Simulation summary

When CsYCd2Br8 (C2/m) is calculated with r²SCAN+rVV10, the CBM effective mass is 0.60 mₑ.
We ran r²SCAN+rVV10 on C2H4O6P2Sn2 (P21/c) and found that its CBM effective mass is 1.40 mₑ.
We ran vdW-DF-cx on CdAlSiN3 (P21) and found that its CBM effective mass is 0.36 mₑ.
We ran DFT-r2SCAN on PbAlAtO6 (P312) and found that its CBM effective mass is 0.47 mₑ.
When an atomically thin sheet of Sn3TeSeS4 is calculated with rSCAN (remark: doubtful), the CBM effective mass is 0.35 mₑ.
When C12H17N4O6P (Pmn2_1) is calculated with r²SCAN+rVV10, the CBM effective mass is 3.20 mₑ.
When Cu2InGaO4 (Pmma) is calculated with r²SCAN+D3(BJ)-ATM, the CBM effective mass is 0.48 mₑ.
When Ca3MgO4 (P4/mmm) is calculated with DFT-r2SCAN, the CBM effective mass is 0.67 mₑ.
We ran r²SCAN+U on LaTi3O7 (P2_1/m) and found that its CBM effective mass is 4.40 mₑ.
We ran HSE12s+SOC on M-fergusonite lutetium niobate (-1% uniaxial deformation along [010]) (remark: doubtful) and found that its CBM effective mass is 1.44 mₑ.
When Rb2IBr (R-3m) is calculated with r²SCAN+rVV10, the CBM effective mass is 0.37 mₑ.
We ran DFT-r2SCAN on Ag7NbS6 (Pc) and found that its CBM effective mass is 0.31 mₑ.
We ran DFT-PBEsol on BeTiIrAl (F-43m) and found that its CBM effective mass is 1.16 mₑ.
When Li2ZnSnF6 (R3) is calculated with DFT-r2SCAN, the CBM effective mass is 0.80 mₑ.
We ran r²SCAN+rVV10 on Sn2H2Cl4 (P21/c) (at 1 GPa) (remark: doubtful) and found that its CBM effective mass is 1.37 mₑ.
When LaZrSbO6 (P312) is calculated with EV93, the CBM effective mass is 0.74 mₑ.